Computed values

When magnesium iodate (P2_1) is calculated with DFT (r2SCAN) (remark: signs depend on the cell's orientation), the Pockels coefficient (r22) is 8.44 pm/V, the Pockels coefficient (r43) is 5.89 pm/V, the Pockels coefficient (r32) is 5.64 pm/V, the Pockels coefficient (r61) is 5.16 pm/V, the Pockels coefficient (r12) is 4.84 pm/V and the Pockels coefficient (r63) is 1.16 pm/V. We ran hybrid DFT (HSE06) on an O self-interstitial (O_{i}) in β-gallia (remark: further charges may be stable) and found that its zero phonon line (electron capture at charge +1) is 2.99 eV, its relaxation energy (electron capture at charge +1) is 1.93 eV, its mean phonon energy (electron capture at charge +1) is 67 meV, its lower bound on the Huang Rhys factor (electron capture at charge +1) is 28.9, its classical barrier to nonradiative capture (electron capture at charge +1) is 0.15 eV and its emission peak if radiative (electron capture at charge +1) is 1.06 eV. We ran DFT (r2SCAN) on MnP-type zirconium monotelluride (T = 300 K) and found that its frequency below which heat is carried (50%) is 63 cm-1 and its frequency below which heat is carried (90%) is 125 cm-1. We ran G0W0 from r2SCAN (with r2SCAN's spin-orbit coupling added) on zinc silicon diarsenide (I2_12_12_1) and found that its calculated least direct gap by G0W0 with spin-orbit coupling is 1.80 eV and its calculated excess of the least direct gap over the band gap by G0W0 with spin-orbit coupling is 0.07 eV. When an O self-interstitial (O_{i}) in ZrPtBa2O6 (Fm-3m) is calculated with r2SCAN with HSE06 band edges (remark: further charges may be stable), the transition level above valence band (0/-1) is 2.46 eV, the transition level below conduction band (0/-1) is 0.85 eV, the transition level above valence band (-1/-2) is 2.65 eV and the transition level below conduction band (-1/-2) is 0.66 eV. When Y4GePSe2 (P2/m) is calculated with DFT (r2SCAN), the field gradient Vzz (Ge) is 0.61 ×10²¹ V/m², the field gradient's asymmetry (Ge) is 0.55, the quadrupole coupling size (Ge) is 2.90 MHz, the highest NQR line (Ge) is 0.472 MHz, the field gradient Vzz (P) is 0.65 ×10²¹ V/m² and the field gradient's asymmetry (P) is 0.75. When C34H26 (P-1) is calculated with r2SCAN+rVV10, the electrons per atom (filled shells, C 2p) is 3.1, the band centre from the valence band top (filled shells, C 2p) is -5.40 eV, the electrons per atom (filled shells, H 1s) is 0.7 and the band centre from the valence band top (filled shells, H 1s) is -6.03 eV. When CaGeB2O6 (R-3) is calculated with DFT (r2SCAN), the isochoric specific heat at 298 K is 0.659 J/(g K). We ran DFT (r2SCAN) on NbGa (I41/amd) and found that its elastic constant (C11) is 256 GPa, its elastic constant (C12) is 140 GPa, its elastic constant (C13) is 103 GPa, its elastic constant (C33) is 303 GPa, its elastic constant (C44) is 51.4 GPa and its elastic constant (C66) is 170 GPa. We ran DFT (r2SCAN) on Ta3Te4 (C2/m) and found that its calculated band gap is 0.00 eV. We ran r2SCAN with HSE06 band edges on a Zn-on-Sr antisite defect (Zn_{Sr}) in PdZnSr2O5 (Cmc2_1) (4a site (0, 0.1, 0), in equilibrium with the host's decomposition products) and found that its formation energy with Fermi level in mid gap is 0.61 eV. We ran r2SCAN+rVV10 with HSE06 band edges on O on the Te site (O_{Te}) in zinc telluride (P6_3mc) (growth environment in which the defect forms most readily, lattice site 2b (1/3, 2/3, 0.84)) and found that its formation energy with Fermi level in mid gap is 1.61 eV.